Q: What does r²SCAN+rVV10 give for HgAsP [P4₃22, tetragonal]?
A: The cell volume (Z = 4) is 279.2 Å³.

Q: What does MACE-MPA-0 (machine-learned potential) give for intermetallic LiBi₂ [Cmcm, orthorhombic]?
A: The cell volume (Z = 4) is 336.8 Å³.

Q: What does DFT-LDA give for Zr3Sb [Pm-3m]?
A: The cell volume (Z = 1) is 84.02 Å³.

Task: estimate the r²SCAN result for Ag₄SrCu₂O₈ (silver strontium copper oxide) [I4/mmm, tetragonal].
Answer: cell volume 464.7 Å³ and number of atoms in the cell 30

Q: What does r²SCAN give for VNi5 [P2/m]?
A: The cell volume (Z = 1) is 64.92 Å³.

Q: What does revPBE give for cubic perovskite ScLaO₃?
A: The cell volume (Z = 1) is 68.84 Å³ and the volume per atom is 13.77 Å³.

Task: estimate the r²SCAN result for CaNiO₂ (calcium nickel oxide) [Cmcm, orthorhombic] (remark: doubtful).
Answer: cell volume 192.9 Å³, number of atoms in the cell 16 and volume per atom 12.06 Å³

Q: What does DFT-LDA give for K₄ZnP₂ (potassium zinc phosphide) [C222₁, orthorhombic]?
A: The cell volume (28 atoms) is 809.7 Å³.

Q: What does r²SCANh give for Zr₃GeO₈ [I4̄2m, tetragonal]?
A: The cell volume is 261.8 Å³ and the number of formula units Z is 2.

Task: estimate the r²SCAN+U result for CuMnF₄ (copper manganese fluoride) [P2/c, monoclinic].
Answer: cell volume 145.6 Å³, number of atoms in the cell 12 and volume per atom 12.13 Å³

Q: What does r²SCAN give for intermetallic Y₅RhPd₄ [P4/mmm, tetragonal]?
A: The cell volume is 211.1 Å³, the number of formula units Z is 1 and the volume per atom is 21.11 Å³.

Task: estimate the GGA-PBEsol result for Pb₇Ge₉ (lead germanide) [P3m1, trigonal].
Answer: cell volume 483.9 Å³, number of atoms in the cell 16 and volume per atom 30.24 Å³

Q: What does r²SCAN give for Gd₂Si₂O₇ [P1̄, triclinic]?
A: The cell volume is 542.5 Å³, the number of atoms in the cell is 44 and the volume per atom is 12.33 Å³.

Q: What does r²SCAN+U+rVV10 give for RbCoMoCl₆ (rubidium cobalt molybdenum chloride) [C2, monoclinic]?
A: The cell volume is 509.9 Å³ and the number of formula units Z is 2.

Q: What does MS2 give for HfO2 [Pa-3]?
A: The cell volume (12 atoms) is 134.9 Å³ and the volume per atom is 11.24 Å³.

Q: What does r²SCAN give for RhPdPb4 [I422]?
A: The cell volume is 274.7 Å³ and the number of atoms in the cell is 12.